DFT results

DFT (r2SCAN) run on SrCaAsCl (Pmmm, orthorhombic) finished: unit cell volume = 114.1 Å³, number of formula units Z = 1
DFT-PBEsol run on thorium selenide ThSe (Fm-3m, cubic) finished: cell volume V (8 atoms) = 202.5 Å³
HSE06+D3(BJ) run on RaAl2Br6 (R3) finished: unit cell volume (hexagonal axes, Z = 3) = 950.8 Å³
r²SCAN+rVV10 run on magnesium cadmium telluride MgCd4Te5 (R3m, rhombohedral) finished: volume of the unit cell (hexagonal axes) = 1032 Å³, number of atoms in the cell = 30
r²SCAN+rVV10 run on lead selenide PbSe4 (P21, monoclinic) finished: cell volume V = 283.0 Å³, number of atoms in the cell = 10, volume per atom = 28.30 Å³
DFT (r2SCAN) run on molybdenum boride Mo4B (Pmmn, orthorhombic) finished: cell volume V = 1080 Å³, number of formula units Z = 16
DFT-PBEsol run on In3Cu5O4 (Cm) finished: conventional cell volume (24 atoms) = 369.8 Å³
DFT (r2SCAN) run on rubidium strontium tin sulfide Rb2SrSn2S4 (C2/m, monoclinic) finished: unit cell volume = 550.1 Å³, number of atoms in the cell = 18
DFT (r2SCAN) run on Dy6Mn23 (Fm-3m) finished: conventional cell volume = 2057 Å³, number of formula units Z = 4
WC run on hcp Lu finished: conventional cell volume (2 atoms) = 54.59 Å³
r²SCAN+D4 run on LuBi2O4Cl (P4/mmm, tetragonal) finished: volume of the conventional unit cell (Z = 1) = 129.7 Å³
r²SCANh run on K5Li3Ti8O8(AsO4)8 (P1) finished: unit cell volume = 919.7 Å³, number of atoms in the cell = 64, volume per atom = 14.37 Å³